DFT results

## intermetallic Hf₃Ni₂PtZn₃ (space group P6̄2m, No. 189)
r²SCAN results
interband contribution to ε2 at 0.5 eV: 91
interband contribution to ε2 at 0.75 eV: 48
interband contribution to ε2 at 1 eV: 25
interband contribution to ε2 at 1.25 eV: 18
interband contribution to ε2 at 1.5 eV: 18
interband contribution to ε2 at 2 eV: 19

## intermetallic Pd₄Pt₃ (space group C2/m, No. 12)
r²SCAN results
interband contribution to ε2 at 0.5 eV: 190
interband contribution to ε2 at 0.75 eV: 89
interband contribution to ε2 at 1 eV: 59
interband contribution to ε2 at 1.25 eV: 41
interband contribution to ε2 at 1.5 eV: 33
interband contribution to ε2 at 2 eV: 21

## tI32-BaGe₃
r²SCAN results
interband contribution to ε2 at 3 eV: 16
interband contribution to ε2 at 5 eV: 6.8

## intermetallic Sr₂Zn₁₂Al₅ (space group R3̄m, No. 166)
r²SCAN results
interband contribution to ε2 at 3 eV: 15
interband contribution to ε2 at 5 eV: 3.3